Computed values

| Crystal | Symmetry | Method | Computed min. direct gap [eV] |
|---|---|---|---|
| ILuTe | Pmmn, #59 | r2SCAN+rVV10 | 1.60 |